First-principles data

Formula & Space group & System & Theory & Work function Φ [eV] \\
\hline
CoNiGa2 & P4/mmm & (110) surface & r²SCAN & 4.84 \\